According to r2SCAN+rVV10, Rb₄Ce₃YS₈ (space group No. 166) has a nearest neighbours (Y–S) of 2.79 Å, a nearest neighbours (Ce–S) of 2.86 Å and a nearest neighbours (Rb–S) of 3.32 Å.
At the r2SCAN+rVV10 level, LaBi₃Te₆ (space group No. 11) shows a nearest neighbours (Bi–Te) of 2.97 Å and a nearest neighbours (La–Te) of 3.26 Å.
According to r2SCAN meta-GGA, MgRhPt₂ (space group No. 65) has a nearest neighbours (Mg–Pt) of 2.74 Å and a nearest neighbours (Rh–Pt) of 2.74 Å.
According to r2SCAN meta-GGA, Sr2SeO5 (space group I4mm) has a nearest neighbours (Se–O) of 1.66 Å and a nearest neighbours (Sr–O) of 2.58 Å.